Simulation summary

With r2SCAN, we obtain for Ti2MnPt [No. 123] a formation energy relative to the convex hull of 64 meV per atom, an E_coh of 5.13 eV atom⁻¹, an electronic DOS g(EF) of 0.84 per eV per atom, an unrenormalised electronic heat capacity coefficient of 7.92 mJ/(mol K²), a mass per unit volume of 9.44 g/cm^3 and a heat of formation with spin-orbit effects included of -0.564 eV atom⁻¹.

Calculations on SbF5 [C2/c] with r2SCAN+rVV10 yield an isochoric heat capacity CV at T = 50 K of 30.6 J/(mol K), an isochoric heat capacity CV at T = 100 K of 63.6 J/(mol K), an isochoric heat capacity CV at T = 200 K of 100.2 J/(mol K), an isochoric heat capacity CV at T = 298 K of 119.4 J/(mol K), an isochoric heat capacity CV at T = 600 K of 139.8 J/(mol K) and an isochoric heat capacity CV at T = 1000 K of 145.8 J/(mol K).

Calculations on Ni2Pt8Cu [No. 12] with r2SCAN yield a formation energy relative to the convex hull of 26 meV per atom, an E_coh of 5.43 eV atom⁻¹, an electronic DOS g(EF) of 0.85 per eV per atom, an unrenormalised electronic heat capacity coefficient of 22.0 mJ/(mol K²), a mass per unit volume of 18.4 g/cm^3 and a heat of formation with spin-orbit effects included of -0.085 eV atom⁻¹.

Calculations on MnCuAuZn [No. 216] with r2SCAN yield a formation energy relative to the convex hull of 59 meV per atom, an E_coh of 3.17 eV atom⁻¹, an electronic DOS g(EF) of 0.37 per eV per atom, an unrenormalised electronic heat capacity coefficient of 3.44 mJ/(mol K²), a mass per unit volume of 10.89 g/cm^3 and a heat of formation with spin-orbit effects included of -0.183 eV atom⁻¹.

With r2SCAN+rVV10, we obtain for Y6SbSe5 [No. 12] a formation energy relative to the convex hull of 5 meV per atom, an E_coh of 5.47 eV atom⁻¹, an electronic DOS g(EF) of 0.43 per eV per atom, an unrenormalised electronic heat capacity coefficient of 12.2 mJ/(mol K²), a mass per unit volume of 5.90 g/cm^3 and a heat of formation with spin-orbit effects included of -1.934 eV atom⁻¹.

Calculations on ZrNbSb [No. 139] with PBEsol+DMFT yield an electronic heat capacity coefficient of 4.098 mJ/(mol K²).

Calculations on Sm3WO6(BO3) [P63] with r2SCAN yield an isochoric heat capacity CV at T = 50 K of 45 J/(mol K), an isochoric heat capacity CV at T = 100 K of 113 J/(mol K), an isochoric heat capacity CV at T = 200 K of 203 J/(mol K), an isochoric heat capacity CV at T = 298 K of 253 J/(mol K), an isochoric heat capacity CV at T = 600 K of 315 J/(mol K) and an isochoric heat capacity CV at T = 1000 K of 335 J/(mol K).

With r2SCAN, we obtain for CaMg3Rh2 [No. 191] a formation energy relative to the convex hull of 49 meV per atom, an E_coh of 3.38 eV atom⁻¹, an electronic DOS g(EF) of 0.42 per eV per atom, an unrenormalised electronic heat capacity coefficient of 5.94 mJ/(mol K²) and a mass per unit volume of 4.44 g/cm^3.

With r2SCAN, we obtain for amorphous NiCuAlP (atomic ratio Ni:Cu:Al:P = 41:24:23:12) (remark: a learned potential made the glass) a vibrational contribution to the entropy at 300 K of 3.49 k_B per atom and a zero-point energy (ZPE) of 39.9 meV per atom.

Calculations on Bi2Pt [No. 225] with PET-OMAD-S (machine-learned potential) yield a lowest ω_opt(Γ) (< 0 if imaginary) of 95.45 cm-1, an isotropically averaged linear thermal expansion coefficient (TEC) at 300 K of 13.22 ppm/K, a Grüneisen parameter at 300 K of 2.161, a Cp(300 K) of 75.72 J/(mol K) and a S(298.15 K) of 151.62 J/(mol K). Experiment gives Bi2Pt (α) a linear thermal expansion coefficient of 11 10⁻⁶/K (293 K).

Calculations on Zr3Fe2Au [No. 123] with PBEsol+DMFT yield an electronic heat capacity coefficient of 14.910 mJ/(mol K²).

With r2SCAN, we obtain for Mg4PtAg2 [No. 166] a formation energy relative to the convex hull of 71 meV per atom, an E_coh of 2.98 eV atom⁻¹, an electronic DOS g(EF) of 0.36 per eV per atom, an unrenormalised electronic heat capacity coefficient of 5.88 mJ/(mol K²), a mass per unit volume of 6.35 g/cm^3 and a heat of formation with spin-orbit effects included of -0.356 eV atom⁻¹.

With r2SCAN, we obtain for Ta5Mn4Co [No. 123] a formation energy relative to the convex hull of 15 meV per atom, an E_coh of 5.88 eV atom⁻¹, an electronic DOS g(EF) of 0.26 per eV per atom, an unrenormalised electronic heat capacity coefficient of 6.2 mJ/(mol K²), a mass per unit volume of 13.85 g/cm^3 and a heat of formation with spin-orbit effects included of -0.151 eV atom⁻¹.

With PBEsol+DMFT, we obtain for CoCu2 [No. 12] an electronic heat capacity coefficient of 50.85 mJ/(mol K²).

With PBEsol+DMFT, we obtain for Ag2V2TiSe6 [No. 162] an electronic heat capacity coefficient of 89.13 mJ/(mol K²).

With r2SCAN+rVV10, we obtain for Ba3SnTeS4 [Cmcm] a S_vib(50 K) of 72.0 J/(mol K), a S_vib(100 K) of 168.3 J/(mol K), a S_vib(200 K) of 296.1 J/(mol K), a S_vib(298 K) of 378.9 J/(mol K), a S_vib(600 K) of 531.0 J/(mol K) and a S_vib(1000 K) of 644.4 J/(mol K).